Crystal  Method  Remark  Total thermal conductivity κ at 300 K [W m-1 K-1]  Thermal conductivity (electronic, 300 K) [W m-1 K-1]  κ_ph at 300 K [W m-1 K-1]
Zr–Ca glass (54 at.% Zr and 46 at.% Ca)  r2SCAN  a learned potential made the glass; the alloy has partly unmixed; this method failed its lab check  4.77  4.34  0.43